Calculated properties

Q: What does r2SCAN+U+rVV10 give for RbCu4Cl7 in Pmn21?
A: The magnetisation μ0M is 0.085 T and the P(EF) is -100 %.

Q: What does DFT (r2SCAN) give for palladium copper telluride (Pd14CuTe) in No. 38?
A: The magnetisation μ0M is 0.12 T and the P(EF) is -37 %.

Q: What does DFT (r2SCAN) give for MgFe5 intermetallic in No. 216?
A: The magnetisation μ0M is 1.88 T and the P(EF) is -79 %.

Q: What does DFT (r2SCAN) give for ScMgGe in Pnma?
A: The magnetisation μ0M is 0.087 T and the P(EF) is 11 %.

Q: What does DFT (r2SCAN) give for MnRh14Cu intermetallic in No. 123?
A: The magnetisation μ0M is 0.078 T and the P(EF) is 3 %.

Q: What does DFT (r2SCAN) give for barium zinc neptunium oxide (Ba3Zn2NpO9) in No. 164?
A: The magnetisation μ0M is 0.055 T and the P(EF) is -94 %.

Q: What does DFT (r2SCAN) give for strontium platinum ruthenium oxide (SrPtRuO6) in No. 149?
A: The magnetisation μ0M is 0.19 T and the P(EF) is 100 %.

Q: What does DFT (r2SCAN) give for cubic antiperovskite Ni3CuN?
A: The magnetisation μ0M is 0.23 T and the P(EF) is -43 %.

Q: What does DFT (r2SCAN) give for Ti4Mn3Ru intermetallic in No. 47?
A: The magnetisation μ0M is 0.27 T and the P(EF) is -69 %.

Task: estimate the r2SCAN+rVV10 result for thallium strontium plutonium bromide (TlSr2PuBr8) in No. 10.
Answer: magnetisation μ0M 0.13 T

Task: estimate the DFT (r2SCAN) result for Mn6FeRu intermetallic in No. 65.
Answer: magnetisation μ0M 1.03 T and P(EF) -48 %

Task: estimate the DFT (r2SCAN) result for barium indium titanium oxide (Ba2InTiO6) in No. 225.
Answer: magnetisation μ0M 0.083 T and P(EF) -100 %

Q: What does DFT (r2SCAN) give for niobium cobalt boride (NbCo10B3) in No. 225?
A: The magnetisation μ0M is 0.90 T and the P(EF) is -25 %.

Task: estimate the r2SCAN+U result for lithium barium cobalt oxide (Li2BaCoO4) in No. 121.
Answer: magnetisation μ0M 0.56 T

Task: estimate the DFT (r2SCAN) result for CeInOS2 in P4/nmm.
Answer: magnetisation μ0M 0.086 T and P(EF) 77 %

Task: estimate the DFT (r2SCAN) result for EuHf(BO3)2 in R-3.
Answer: magnetisation μ0M 0.67 T

Q: What does DFT (r2SCAN) give for FeCo6Rh intermetallic in No. 38?
A: The magnetisation μ0M is 1.91 T and the P(EF) is -52 %.

Task: estimate the DFT (r2SCAN) result for CeCr2Si2C in No. 123.
Answer: magnetisation μ0M 0.50 T and P(EF) 9 %

Q: What does r2SCAN+rVV10 give for CuB2C8N8 in No. 12?
A: The magnetisation μ0M is 0.042 T.

Q: What does DFT (r2SCAN) give for Ba2Ti2Fe2As4O in No. 139?
A: The magnetisation μ0M is 0.064 T and the P(EF) is 27 %.

Task: estimate the DFT (r2SCAN) result for BaCdIO6 in No. 149.
Answer: magnetisation μ0M 0.078 T and P(EF) -100 %

Task: estimate the r2SCAN+rVV10 result for K2AgEuCl6 in R-3m.
Answer: magnetisation μ0M 0.23 T and P(EF) 100 %

Task: estimate the r2SCAN+rVV10 result for Eu(SH)Br in No. 186.
Answer: magnetisation μ0M 0.79 T

Task: estimate the r2SCAN+rVV10 result for thallium uranium sulfide (Tl4US4) in No. 12.
Answer: magnetisation μ0M 0.093 T